DFT results

Task: estimate the DFT (r2SCAN) result for In3ZnBa6 (P2_1/m).
Answer: N_5d(EF) of Ba in states/(eV·Ba atom) 0.56, N_3d(EF) of Zn in states/(eV·Zn atom) 0.004, N_5s(EF) of In in states/(eV·In atom) 0.034 and N_5p(EF) of In in states/(eV·In atom) 0.42

Task: estimate the r2SCAN+U result for VNiO4 (C2/m).
Answer: N_3d(EF) of Ni in states/(eV·Ni atom) 0.29, N_3d(EF) of V in states/(eV·V atom) 0.030 and N_2p(EF) of O in states/(eV·O atom) 0.16

Q: What does DFT (r2SCAN) give for La2NCl (R-3m)?
A: The N_5d(EF) of La in states/(eV·La atom) is 0.38, the N_4f(EF) of La in states/(eV·La atom) is 0.081, the N_2p(EF) of N in states/(eV·N atom) is 0.023 and the N_3p(EF) of Cl in states/(eV·Cl atom) is 0.022.

Q: What does DFT (r2SCAN) give for CeRh6Si4 (P-6m2)?
A: The N_5d(EF) of Ce in states/(eV·Ce atom) is 0.24, the N_4f(EF) of Ce in states/(eV·Ce atom) is 1.31, the N_4d(EF) of Rh in states/(eV·Rh atom) is 0.29 and the N_3p(EF) of Si in states/(eV·Si atom) is 0.12.

Task: estimate the DFT (r2SCAN) result for GaPd2Pr (Pnma).
Answer: N_5d(EF) of Pr in states/(eV·Pr atom) 0.58, N_4d(EF) of Pd in states/(eV·Pd atom) 0.18, N_4s(EF) of Ga in states/(eV·Ga atom) 0.053 and N_4p(EF) of Ga in states/(eV·Ga atom) 0.62

Q: What does r2SCAN+rVV10 give for TiFeTe2 (Pmna)?
A: The N_3d(EF) of Fe in states/(eV·Fe atom) is 0.36, the N_3d(EF) of Ti in states/(eV·Ti atom) is 0.55, the N_5s(EF) of Te in states/(eV·Te atom) is 0.003 and the N_5p(EF) of Te in states/(eV·Te atom) is 0.11.

Task: estimate the DFT (r2SCAN) result for LaPd4In2Sn (R-3m).
Answer: N_5d(EF) of La in states/(eV·La atom) 1.04, N_4f(EF) of La in states/(eV·La atom) 0.078, N_4d(EF) of Pd in states/(eV·Pd atom) 0.23, N_5s(EF) of In in states/(eV·In atom) 0.080, N_5p(EF) of In in states/(eV·In atom) 0.40 and N_5s(EF) of Sn in states/(eV·Sn atom) 0.10

Task: estimate the r2SCAN+rVV10 result for Sn2YSe4 (Cmcm).
Answer: N_4d(EF) of Y in states/(eV·Y atom) 0.22, N_5s(EF) of Sn in states/(eV·Sn atom) 0.33, N_5p(EF) of Sn in states/(eV·Sn atom) 0.099 and N_4p(EF) of Se in states/(eV·Se atom) 0.32

Q: What does DFT (r2SCAN) give for InAuTm (P-62m)?
A: The N_5d(EF) of Tm in states/(eV·Tm atom) is 0.46, the N_5d(EF) of Au in states/(eV·Au atom) is 0.053, the N_5s(EF) of In in states/(eV·In atom) is 0.024 and the N_5p(EF) of In in states/(eV·In atom) is 0.26.

Task: estimate the DFT (r2SCAN) result for 3R-calcium disilicide.
Answer: N_3d(EF) of Ca in states/(eV·Ca atom) 0.35 and N_3p(EF) of Si in states/(eV·Si atom) 0.085

Task: estimate the DFT (r2SCAN) result for MnPd8Zn2 (C2/m).
Answer: N_3d(EF) of Mn in states/(eV·Mn atom) 0.11, N_4d(EF) of Pd in states/(eV·Pd atom) 0.50 and N_3d(EF) of Zn in states/(eV·Zn atom) 0.006

Task: estimate the DFT (r2SCAN) result for GaMn3Zr2 (R-3m).
Answer: N_4d(EF) of Zr in states/(eV·Zr atom) 1.00, N_3d(EF) of Mn in states/(eV·Mn atom) 0.47, N_4s(EF) of Ga in states/(eV·Ga atom) 0.035 and N_4p(EF) of Ga in states/(eV·Ga atom) 0.19